Computed values

crystal & space group & functional & result \\
\hline
RaHf(PO₄)₂ & C2/m & r2SCAN & cell volume V 371.3 Å³; number of atoms in the cell 24 \\
GdCoNi₄ & Cmmm & PBEsol & cell volume V 157.9 Å³; number of atoms in the cell 12 \\
AsS₂ & P3̄m1 & vdW-DF3-opt1 & cell volume V (3 atoms) 59.08 Å³ \\
LiBeSb & R3m & r²SCAN+rVV10 & cell volume V (hexagonal axes) 453.3 Å³; number of atoms in the cell 27 \\
K₂NaCuGe₄ & Pmmn & PBE & cell volume V 458.4 Å³; number of formula units Z 2 \\
Sc₃BiO₄Se₂ & Amm2 & PBE & cell volume V 324.1 Å³; number of formula units Z 2 \\
Rb₃AuO & R3̄c & r2SCAN & cell volume V (hexagonal axes, Z = 6) 998.4 Å³ \\
TiPt₂Ga & P6₃/mmc & r2SCAN & cell volume V 128.0 Å³; number of atoms in the cell 8; volume per atom 16.00 Å³ \\
V₃ZnC₂ & P6₃/mmc & r2SCAN & cell volume V (Z = 2) 130.8 Å³ \\
La2Nb3Si4 & Pnma & r2SCAN & cell volume V 711.4 Å³; number of formula units Z 4 \\
Ba₂ZrTiO₆ & P4mm & SevenNet-0 (machine-learned potential) & cell volume V (10 atoms) 144.7 Å³ \\
ordered Hf₀.₇₅Ti₀.₂₅N & Pm3̄m & r2SCAN & cell volume V 89.28 Å³; number of atoms in the cell 8 \\
Sc₂NbO₅ & Pmmn & r2SCAN & cell volume V 357.8 Å³; number of atoms in the cell 32 \\
La₃Co₂Ge₂H₃O & Imm2 & r2SCAN & cell volume V 360.4 Å³; number of atoms in the cell 22 \\
CaMg₂ & P6₃/mmc & PBEsol & cell volume V 331.3 Å³; number of formula units Z 4 \\
Cs₃Ta₂As₄O₁₂Cl & P2₁/m & r2SCAN & cell volume V (44 atoms) 904.6 Å³; volume per atom 20.56 Å³ \\
pyrite-type PtBi2 & Pa-3 & r²SCAN+rVV10 & cell volume V (12 atoms) 305.4 Å³ \\
Na₃Bi₂ScTe₆ & C2/m & r²SCAN+rVV10 & cell volume V (Z = 2) 745.4 Å³ \\
Mg₂AsBr & I4̄2d & r2SCAN & cell volume V (Z = 4) 454.7 Å³; volume per atom 28.42 Å³ \\
CuAu₂TeS₃I & Cm & PBE & cell volume V 461.3 Å³; number of atoms in the cell 16 \\
TaTiSi2 & R-3m & PET-OMat-S (machine-learned potential) & cell volume V (hexagonal axes, Z = 3) 201.2 Å³ \\
SiC3O8 & C2 & LDA & cell volume V (Z = 2) 199.1 Å³ \\
Li₂AgSn₂ & I4₁/amd & PBEsol & cell volume V 410.1 Å³; number of formula units Z 4 \\
NdVAsO & P4/nmm & r2SCAN & cell volume V 145.0 Å³; number of formula units Z 2 \\